Calculated properties

| Crystal | Space group | Functional | Result | experiment |
|---|---|---|---|---|
| TaNbMnRu | P4mm | r2SCAN | energy above hull 63 meV/atom; cohesive energy 6.18 eV/atom; states at Fermi level 0.44 per eV per atom; unenhanced Sommerfeld coefficient 4.20 mJ/(mol K²); density 11.95 g/cm³; formation energy with spin-orbit coupling -0.206 eV/atom | - |
| Ba2LaSnSe5 | Cmc21 | r2SCAN+rVV10 | energy above hull 41 meV/atom; cohesive energy 4.69 eV/atom; states at Fermi level 0.06 per eV per atom; unenhanced Sommerfeld coefficient 1.35 mJ/(mol K²); density 5.46 g/cm³; formation energy with spin-orbit coupling -1.838 eV/atom | - |
| Zr5FeZn2 | Pbam | r2SCAN | energy above hull 84 meV/atom; cohesive energy 4.62 eV/atom; states at Fermi level 0.58 per eV per atom; unenhanced Sommerfeld coefficient 10.88 mJ/(mol K²); density 6.83 g/cm³ | - |
| Ni3Ru2Ir4 | C2/m | r2SCAN | energy above hull 57 meV/atom; cohesive energy 6.09 eV/atom; states at Fermi level 1.06 per eV per atom; unenhanced Sommerfeld coefficient 22.50 mJ/(mol K²); density 16.41 g/cm³; formation energy with spin-orbit coupling 0.014 eV/atom | - |
| Nb3Mo | P4/mmm | r2SCAN | energy above hull 25 meV/atom; cohesive energy 6.28 eV/atom; states at Fermi level 1.16 per eV per atom; unenhanced Sommerfeld coefficient 10.96 mJ/(mol K²); density 9.00 g/cm³ | Nb0.75Mo0.25 (alloy, bcc, Im-3m): Sommerfeld coefficient = 4.52 mJ/(mol K²) |
| K2Sc2Bi2Se | I4/mmm | r2SCAN+rVV10 | energy above hull 38 meV/atom; cohesive energy 3.61 eV/atom; states at Fermi level 0.18 per eV per atom; unenhanced Sommerfeld coefficient 3.01 mJ/(mol K²); density 4.83 g/cm³; formation energy with spin-orbit coupling -1.024 eV/atom | - |
| Mg2ScHf3N6 | C2/m | r2SCAN | energy above hull 14 meV/atom; cohesive energy 6.42 eV/atom; states at Fermi level 0.11 per eV per atom; unenhanced Sommerfeld coefficient 3.2 mJ/(mol K²); density 8.75 g/cm³; formation energy with spin-orbit coupling -1.810 eV/atom | - |
| Sc2TiRh3 | Cmmm | r2SCAN | energy above hull 24 meV/atom; cohesive energy 5.81 eV/atom; states at Fermi level 0.73 per eV per atom; unenhanced Sommerfeld coefficient 10.38 mJ/(mol K²); density 7.73 g/cm³ | - |
| Ca2ZnIn2 | C2/m | r2SCAN | energy above hull 33 meV/atom; cohesive energy 2.57 eV/atom; states at Fermi level 0.54 per eV per atom; unenhanced Sommerfeld coefficient 6.35 mJ/(mol K²); density 4.67 g/cm³ | - |
| Y5Sb4S | Immm | r2SCAN+rVV10 | energy above hull 27 meV/atom; cohesive energy 5.16 eV/atom; states at Fermi level 0.23 per eV per atom; unenhanced Sommerfeld coefficient 5.3 mJ/(mol K²); density 5.74 g/cm³; formation energy with spin-orbit coupling -1.559 eV/atom | - |
| Au4Ge | P4/nbm | r2SCAN | energy above hull 84 meV/atom; cohesive energy 3.43 eV/atom; states at Fermi level 0.22 per eV per atom; unenhanced Sommerfeld coefficient 2.60 mJ/(mol K²); density 15.33 g/cm³; formation energy with spin-orbit coupling 0.085 eV/atom | - |
| Sc5CuZn4 | P4/mmm | r2SCAN | energy above hull 1 meV/atom; cohesive energy 3.37 eV/atom; states at Fermi level 0.72 per eV per atom; unenhanced Sommerfeld coefficient 17.0 mJ/(mol K²); density 5.03 g/cm³ | - |